Calculated properties

Crystal  Symmetry  Case  Method  Result
Hf4CoAuP2  #6  -  r2SCAN  shortest Co–P bond length 2.33 Å; shortest Au–P bond length 2.56 Å; shortest Hf–Co bond length 2.59 Å; shortest Hf–P bond length 2.59 Å
K3Ce2YS6  #12  -  r2SCAN+rVV10  local magnetic moment on Ce 0.99 μ_B
Ti4SnO10  #2  holes  HSE06+SOC  Seebeck coefficient S at T = 900 K and doping concentration 1e+18 cm⁻³ 710 uV/K; Seebeck coefficient S at T = 900 K and doping concentration 1e+19 cm⁻³ 512 uV/K; Seebeck coefficient S at T = 900 K and doping concentration 1e+20 cm⁻³ 316 uV/K; Seebeck coefficient S at T = 900 K and doping concentration 1e+21 cm⁻³ 137 uV/K
V6W3Ru  #11  -  r2SCAN  electronic DOS at the Fermi energy 0.60 per eV per atom
BaTiO3 (100) [Amm2]/Sr3Sn2O7 (100) [Cmcm] junction  -  -  r2SCAN+rVV10  work of separation (WoS) 2.94 J m⁻²; shortest interatomic distance across the interface 1.91 Å; interface dipole (ID) 2.41 eV
NbVP8  C2  -  PBEsol+DMFT  largest local d moment surviving at long times in the paramagnet 0.631 μ_B; max. instantaneous d moment 1.965 μ_B; quasiparticle mass enhancement 1.429
RbNa2CrF6  #14  -  r2SCAN+U  Curie temperature (Tc) 0.37 K; mean-field critical temperature 0.50 K; Curie-Weiss temperature θCW 0.50 K; width of the magnon spectrum 0.14 meV; quadratic spin-wave dispersion coefficient 0.44 meV Å²; A_exch 0.00 pJ/m
NaAgOsCl6  P-31c  -  r2SCAN  principal component of the electric field gradient at the chlorine site 18.5 ×10²¹ V/m²; Cl quadrupolar coupling constant CQ (absolute value) 36.5 MHz; position of the highest-frequency peak in the chlorine NQR spectrum 18.5 MHz